Simulation summary

Cu2HgTiTe4 (P-42m), temperature: 600, bands: hse06, carriers: holes, doping: 19 by strained cells' levels (r2SCAN, without spin-orbit coupling) -> holes' deformation potential 1.7 eV
CuAu3Ga2Al2Te8 (P2) by strained cells' levels (r2SCAN, without spin-orbit coupling) -> holes' deformation potential 2.0 eV
Cu2CdGeTe2S2 (C2), temperature: 600, bands: hse06, carriers: holes, doping: 19 by strained cells' levels (r2SCAN, without spin-orbit coupling) -> holes' deformation potential 2.2 eV
AgZnGaS3 (C222_1), temperature: 600, bands: hse06, carriers: holes, doping: 19 by strained cells' levels (r2SCAN, without spin-orbit coupling) -> holes' deformation potential 1.9 eV